Simulation summary

Within r²SCAN, orthorhombic Zn₂SiO₅ (Imm2) (for T = 600 K) is found to have a third-order anharmonic force in classically sampled thermal configurations as a percent of the harmonic force of 22, a Γ_4ph as a percentage of Γ_total for heat-carrying phonons of 41 and a percentage of lattice thermal conductivity from wave-like tunnelling of 27.
Within HSE, monoclinic Na₂PdBr₆ (P2₁/c) is found to have a calculated minimum direct energy gap of 1.87 eV, a calculated band gap with SOC of 1.67 eV and a calculated E_g^dir (with SOC) of 1.69 eV.
monoclinic C₁₀H₁₀N₄O₂ (C2/c) was studied in r²SCAN, where its non-SOC r2SCAN band gap equals 2.93 eV.
trigonal Cs₃RbSc₂Br₉ (P3̄m1) was studied in r2SCAN+rVV10, where its net magnetic moment μ equals 0.07 Bohr magnetons per atom.
Within r2SCAN+rVV10 with HSE06 band edges, Te on Cd's site in HgCd2Te3 (Cmc21) is found to have a trap level E_t − E_v (2+/+) of 0.12 eV, a trap depth E_c − E_t (2+/+) of 0.94 eV, a trap level E_t − E_v (+/0) of 0.20 eV, a trap depth E_c − E_t (+/0) of 0.86 eV, a trap level E_t − E_v (0/2-) of 1.01 eV and a trap depth E_c − E_t (0/2-) of 0.05 eV.
Nb2Mn (I4/mmm) was studied in r²SCAN, where its mean Bader atomic volume of niobium equals 16.0 Å^3 and its mean Bader atomic volume of manganese equals 14.8 Å^3.
Within HSE, a Si–H defect pair (Si_C–Hᵢ) in cubic C (Fd3̄m) (remark: Si_C–H_i(0) is lower with its parts further apart) is found to have a trap level E_t − E_v (+/0) of 2.03 eV, a trap depth E_c − E_t (+/0) of 3.28 eV, a trap level E_t − E_v (0/-) of 3.66 eV and a trap depth E_c − E_t (0/-) of 1.65 eV.
tetragonal AgZn₂InSe₄ (I4̄2m) (-4.5% biaxial strain parallel to (001), zero out-of-plane strain) was studied in HSE, where its calculated lowest direct bandgap equals 1.661 eV, its strain energy per atom equals 42.70 meV atom⁻¹ and its average in-plane stress (σ_xx + σ_yy)/2 (tensile > 0) equals -6.579 GPa.
Within r2SCAN+rVV10, monoclinic Cs₄HClF₂ (P2/m) is found to have a Cl NQCC (absolute value) of 0.861 MHz and a highest Cl NQR frequency of 0.434 MHz.
cubic FeNbF₆ (Fm3̄m) (NM calculation) was studied in GGA-PBEsol, where its calculated E_gap equals 0.00 eV.
orthorhombic CaPd₃Sn₂ (Pnma) was studied in r²SCAN, where its electronic density of states N(E_F) with SO coupling equals 0.41 per eV per atom.
Within HSE, tetragonal YTiMoIr₂ (I4̄m2) is found to have a lowest zone-center optical phonon frequency (negative if imaginary) of 116.6 1/cm.